1. Ba₂VN₃ (Cmce): r2SCAN meta-GGA conventional cell volume 886.1 Å³, number of formula units Z 8
2. RhZnGa (Pmmm): r2SCAN meta-GGA conventional cell volume 49.98 Å³, number of atoms in the cell 3
3. Cd₃Zn₂SeTe₄ (Cm): DFT (PBEsol) conventional cell volume 609.0 Å³, number of atoms in the cell 20
4. Cu₆In₂BiSb (P6̄m2): OFR2 conventional cell volume 176.3 Å³, number of atoms in the cell 10
5. Ba2TiSnO6 (Fm-3m): DFT (PBE) conventional cell volume (Z = 4) 555.3 Å³
6. NaSm3GeS7 (P63): r2SCAN meta-GGA conventional cell volume 518.6 Å³, number of atoms in the cell 24
7. CaPt₃O₆ (Cmmm): r2SCAN+rVV10 conventional cell volume 235.4 Å³, number of atoms in the cell 20
8. NbNi₂As₃ (Pmc2₁): r2SCAN+rVV10 conventional cell volume (Z = 2) 178.3 Å³, volume per atom 14.86 Å³
9. Cs2MoF5 (P4/mmm): HSE06 hybrid DFT (remark: not the ground state) conventional cell volume (Z = 1) 190.1 Å³
10. K₂BaCd₂Se₄ (C2/m): PET-OMat-S (machine-learned potential) conventional cell volume (Z = 2) 618.1 Å³, volume per atom 34.34 Å³
11. Ca7CuZn8O16 (P1): r2SCANh conventional cell volume 373.1 Å³, number of atoms in the cell 32, volume per atom 11.66 Å³
12. Fe₃O₄ (P2₁/m): r2SCAN+U conventional cell volume (14 atoms) 154.6 Å³, volume per atom 11.04 Å³
13. tr6-CaSi₂: r2SCAN meta-GGA conventional cell volume (hexagonal axes) 393.7 Å³, number of atoms in the cell 18
14. Ag₇Ga₂ (P3̄m1): DFT (PBEsol) conventional cell volume (9 atoms) 148.5 Å³
15. YPt₃P (I4mm): MACE-MPA-0 (machine-learned potential) conventional cell volume 176.1 Å³, number of formula units Z 2
16. B19 MoPt: SevenNet-l3i5 (machine-learned potential) conventional cell volume (4 atoms) 61.84 Å³